First-principles data

With rSCAN, we obtain for TaAs (space group P-6m2) a unit cell volume (Z = 1) of 34.70 Å³ and a volume per atom of 17.35 Å³.
Calculations on monoclinic MgZn2Cl6 (space group C2/m, No. 12) with DFT-LDA yield a cell volume V of 362.7 Å³ and a number of atoms in the cell of 18.
With PET-OMat-S (machine-learned potential), we obtain for L10 NiFe (space group P4/mmm, No. 123) a volume of the unit cell (Z = 1) of 22.39 Å³ and a volume per atom of 11.19 Å³.
Calculations on monoclinic CuPSe3 (space group C2/m, No. 12) with r2SCAN+rVV10 yield a cell volume V of 448.6 Å³ and a number of formula units Z of 4.
With r2SCAN+rVV10, we obtain for orthorhombic CaGeOSe2 (space group P2_12_12_1, No. 19) a conventional cell volume of 449.4 Å³ and a number of formula units Z of 4.
With DFT (PBE), we obtain for orthorhombic BaAu2 (space group Pnma, No. 62) a conventional cell volume of 362.3 Å³, a number of formula units Z of 4 and a volume per atom of 30.19 Å³.
Calculations on β-zirconium monosilicide with MACE-MPA-0 (machine-learned potential) yield a volume of the conventional unit cell of 140.6 Å³, a number of formula units Z of 4 and a volume per atom of 17.57 Å³.
With DFT (PBEsol), we obtain for rhombohedral Si4Ge5C (space group R3m, No. 160) a conventional cell volume (hexagonal axes, Z = 3) of 583.9 Å³.
Calculations on SiSe2 (space group Ibam) with DFT-LDA (remark: doubtful: it relaxed to a cell whose proportions differ from the given one's by over 8%) yield a volume of the conventional unit cell of 311.4 Å³, a number of formula units Z of 4 and a volume per atom of 25.95 Å³.
With SevenNet-0 (machine-learned potential), we obtain for KLaZr2O6 (space group P4/mmm) a unit cell volume of 145.9 Å³ and a number of atoms in the cell of 10.
With r2SCAN meta-GGA, we obtain for HgZn2Si3As6 (space group I212121) a cell volume V of 1071 Å³, a number of atoms in the cell of 48 and a volume per atom of 22.31 Å³.
With r2SCAN meta-GGA, we obtain for cubic NaBaZrBiO6 (space group F-43m, No. 216) a cell volume V (40 atoms) of 576.7 Å³.
Calculations on rhombohedral ordered Zr0.5Ti0.5NiSi (space group R3m, No. 160) with SevenNet-0+D3(BJ) (machine-learned potential) yield a unit-cell volume (hexagonal axes) of 273.0 Å³ and a number of atoms in the cell of 18.
With HSE06 hybrid DFT, we obtain for monoclinic ordered Hg0.4Zn0.6Te (space group Cm, No. 8) a unit cell volume (20 atoms) of 627.2 Å³.
With PET-OMat-S (machine-learned potential), we obtain for AuCuAlInTe4 (space group C2) a unit cell volume (Z = 2) of 497.4 Å³ and a volume per atom of 31.09 Å³.
Calculations on Ca2HgNSb (space group P4/mmm) with PET-OMAD-S (machine-learned potential) yield a volume of the conventional unit cell (Z = 1) of 105.3 Å³.